trigonal In3AlN3P (space group #156); LDA; lowest ω_opt(Γ) (< 0 if imaginary) 37.50 1/cm
tetragonal Y4PtSe3 (space group #139); r²SCAN; optical absorption per unit volume of a small spherical particle in water between 400 and 700 nm 16 μm²/μm³; optical absorption per unit volume of a small spherical particle in water between 700 and 1350 nm 13 μm²/μm³
amorphous B63Si20Mg17 oxide; r2SCAN+rVV10 (remark: a learned potential made the glass); mean Born charge of B 2.21 e; mean Born charge of Mg 2.02 e; mean Born charge of O -1.57 e; mean Born charge of Si 3.20 e
monoclinic KAuTe3 (space group #15); r2SCAN+rVV10 shifted to the HSE06 gap; calculated excess of the optical onset over the energy gap 0.18 eV; photon energy hν at the 10 per micron onset of direct absorption 1.46 eV; ideal solar cell efficiency for a 0.5 μm thick absorber with direct absorption only 27.3 %